DFT results

Within DFT-r2SCAN, As on N's site next to Be on Ga's site in wurtzite GaN (P63mc) (remark: As_N–Be_Ga can rearrange into a lower defect) is found to have a complex binding energy (isolated defects minus complex) for (As(N)-Be(Ga))• from As(N)• + Be(Ga)× of 1.59 eV, a complex binding energy (isolated defects minus complex) for (As(N)-Be(Ga))× from As(N)× + Be(Ga)× of 1.47 eV and a complex binding energy (isolated defects minus complex) for (As(N)-Be(Ga))′ from As(N)× + Be(Ga)′ of 0.45 eV.